DFT results

| Compound | Symmetry | Case | Method | Remark | Result |
|---|---|---|---|---|---|
| diopside (CaMgSi2O6) | C2/c | O vacancy, site 8f at 0.14 0.25 0.68, in the growth that favours it most | r2SCAN with HSE06 band edges | further charges may be stable | formation energy with Fermi level at valence band top (charge +2) -5.94 eV; formation energy with Fermi level at valence band top (charge +1) -1.84 eV; formation energy with Fermi level at valence band top (charge 0) 1.27 eV |
| Ba$_2$Bi$_2$Ca | Cmc2$_1$ | point defect K$_{Ba}$, site 4a at 0 0.04 0, in the growth that favours it most | r2SCAN+rVV10 with HSE06 band edges | - | formation energy with Fermi level at valence band top (charge 0) 1.33 eV; formation energy with Fermi level at valence band top (charge -1) 1.37 eV |
| ordered Mg$_{0.75}$Zn$_{0.25}$Se | P$\bar{4}$3m | point defect H$_{i}$, in the growth that favours it most | r2SCAN+rVV10 with HSE06 band edges | - | formation energy with Fermi level at valence band top (charge +1) 0.21 eV; formation energy with Fermi level at valence band top (charge -1) 3.96 eV |
| Ca$_2$GeMg$_2$Si | P4mm | point defect N$_{Si}$, in the growth that favours it most | r2SCAN with HSE06 band edges | - | formation energy with Fermi level at valence band top (charge +1) 1.54 eV; formation energy with Fermi level at valence band top (charge 0) 1.90 eV |
| ordered Cd$_{0.5}$Zn$_{0.5}$Se | Pmn2$_1$ | point defect Se$_{Cd}$, in the growth that favours it most | r2SCAN+rVV10 with HSE06 band edges | further charges may be stable | formation energy with Fermi level at valence band top (charge +2) 0.88 eV; formation energy with Fermi level at valence band top (charge +1) 0.98 eV; formation energy with Fermi level at valence band top (charge 0) 1.33 eV; formation energy with Fermi level at valence band top (charge -1) 2.92 eV; formation energy with Fermi level at valence band top (charge -2) 4.38 eV |
| CaF$_6$Sn | R$\bar{3}$ | point defect O$_{F}$, in the growth that favours it most | r2SCAN with HSE06 band edges | - | formation energy with Fermi level at valence band top (charge +2) -0.09 eV; formation energy with Fermi level at valence band top (charge +1) 0.20 eV; formation energy with Fermi level at valence band top (charge 0) 2.18 eV; formation energy with Fermi level at valence band top (charge -1) 7.18 eV |
| GeMg$_2$P$_4$Sn | I$\bar{4}$ | point defect Sb$_{Ge}$, in the growth that favours it most | r2SCAN with HSE06 band edges | - | formation energy with Fermi level at valence band top (charge +1) -0.05 eV; formation energy with Fermi level at valence band top (charge 0) 1.58 eV; formation energy with Fermi level at valence band top (charge -1) 3.58 eV |
| AgCuSnTe$_4$Zn | I$\bar{4}$ | point defect V$_{Ag}$, in the growth that favours it most | r2SCAN+rVV10 with HSE06 band edges | - | formation energy with Fermi level at valence band top (charge 0) 0.46 eV; formation energy with Fermi level at valence band top (charge -1) 0.52 eV |
| Ba2SrO3 | Immm | Ba on Sr's site, in the growth that favours it most | r2SCAN with HSE06 band edges | - | formation energy with Fermi level at valence band top (charge -1) 4.13 eV |
| BiMg$_2$O$_6$P | Pnma | point defect Sn$_{Bi}$, in the growth that favours it most | r2SCAN with HSE06 band edges | - | formation energy with Fermi level at valence band top (charge +1) 0.00 eV; formation energy with Fermi level at valence band top (charge 0) 1.68 eV; formation energy with Fermi level at valence band top (charge -1) 4.17 eV |
| BaLa2ZnO5 | I4/mcm | O vacancy, site 4c at 0 0 0, in the growth that favours it most | r2SCAN with HSE06 band edges | further charges may be stable | formation energy with Fermi level at valence band top (charge +2) -4.13 eV; formation energy with Fermi level at valence band top (charge +1) -1.05 eV; formation energy with Fermi level at valence band top (charge 0) 1.78 eV |
| SbO2F | Cc | Si on Sb's site, in equilibrium with the phases into which the crystal would decompose | r2SCAN with HSE06 band edges | - | formation energy with Fermi level at valence band top (charge 0) 2.99 eV; formation energy with Fermi level at valence band top (charge -1) 4.33 eV |